DFT-r2SCAN predicts that Rb5Cl4I (C2/m, monoclinic) has a cell volume of 775.7 Å³ and a number of formula units Z of 2. HSE06+D3 gives AgCdGaTe3 (Cm, monoclinic) a unit-cell volume of 368.0 Å³ and a number of formula units Z of 2.